Computed values

- S in P3221: PET-OMat-S+D3(BJ) (machine-learned potential) unit cell volume 68.91 Å³, number of atoms in the cell 3
- EuZn2P2 in P-3m1: LDA unit cell volume 90.90 Å³, number of atoms in the cell 5